Task: estimate the r2SCAN+rVV10 result for Ca3Pb3Bi6Te16 (C2/m).
Answer: cell volume V 1940 Å³ and number of formula units Z 2

Q: What does r2SCAN+rVV10 give for ZnIn2Te2S2 (C2)?
A: The conventional cell volume (14 atoms) is 402.1 Å³ and the volume per atom is 28.72 Å³.

Q: What does r2SCAN+rVV10 give for Mg4Pd5Sb4 (P-4m2)?
A: The conventional cell volume (Z = 1) is 252.7 Å³.

Q: What does r2SCAN give for Ni5SiAs (P4/mmm)?
A: The conventional cell volume is 80.99 Å³, the number of formula units Z is 1 and the volume per atom is 11.57 Å³.

Task: estimate the r2SCAN result for Ni2CuAl3 (P-3m1).
Answer: unit cell volume 72.42 Å³, number of atoms in the cell 6 and volume per atom 12.07 Å³

Q: What does PET-MAD-S 1.6 (machine-learned potential) give for WNbC (R3m)?
A: The cell volume (hexagonal axes) is 118.6 Å³ and the number of atoms in the cell is 9.

Q: What does BLYP give for orthorhombic YFeO3 (Pnma)?
A: The unit cell volume is 236.0 Å³ and the number of atoms in the cell is 20.

Q: What does PBEsol give for BaLaSn2O6 (P4/mmm)?
A: The unit cell volume is 144.7 Å³ and the number of formula units Z is 1.

Q: What does HSE06+D3 give for ZrPt2S2Se4 (Cm)?
A: The unit cell volume is 394.8 Å³ and the number of formula units Z is 2.

Task: estimate the PET-OMAD-S (machine-learned potential) result for BAlN2 (Pca21).
Answer: unit cell volume (Z = 4) 124.9 Å³

Q: What does PET-OMAD-S (machine-learned potential) give for ZrTi5AlSb2 (Amm2)?
A: The cell volume V (Z = 2) is 333.4 Å³ and the volume per atom is 18.52 Å³.

Q: What does r2SCAN give for D022 VPd3 (I4/mmm)?
A: The unit cell volume is 115.7 Å³, the number of formula units Z is 2 and the volume per atom is 14.46 Å³.

Task: estimate the r2SCAN result for CuPtF6 (P-1).
Answer: volume of the unit cell (Z = 2) 193.8 Å³ and volume per atom 12.11 Å³

Q: What does PET-OMAD-S (machine-learned potential) give for Zn2TaN3 (Cmc21)?
A: The cell volume V (Z = 4) is 299.0 Å³.

Q: What does r2SCAN give for YPd3B2 (P6/mmm)?
A: The volume of the conventional unit cell is 83.04 Å³, the number of formula units Z is 1 and the volume per atom is 13.84 Å³.

Q: What does r2SCAN give for Ti2MoPtSi4 (Pm)?
A: The volume of the conventional unit cell (Z = 1) is 119.2 Å³.

Task: estimate the HSE06 result for TiTaWAl (F-43m).
Answer: cell volume V (Z = 4) 259.7 Å³

Q: What does SevenNet-0 (machine-learned potential) give for LiCuHgSnTe4 (I-4)?
A: The unit cell volume (16 atoms) is 516.6 Å³.

Task: estimate the PBEsol result for LiRaFeF6 (P312).
Answer: unit cell volume (9 atoms) 137.1 Å³

Task: estimate the r2SCAN result for CaBeF4 (P6222).
Answer: conventional cell volume (18 atoms) 256.1 Å³

Task: estimate the PBE result for CdHgS2 (P-4m2).
Answer: volume of the conventional unit cell 105.8 Å³ and number of formula units Z 1

Task: estimate the EAM (force field) result for TiWAl2Ni2 (Imm2).
Answer: volume of the unit cell 175.3 Å³, number of formula units Z 2 and volume per atom 14.61 Å³

Task: estimate the r2SCAN result for La4PtCu3 (Pm).
Answer: unit cell volume (Z = 1) 199.8 Å³ and volume per atom 24.98 Å³

Q: What does SCAN give for Ge7Si5 (Pm)?
A: The volume of the unit cell is 259.0 Å³, the number of atoms in the cell is 12 and the volume per atom is 21.58 Å³.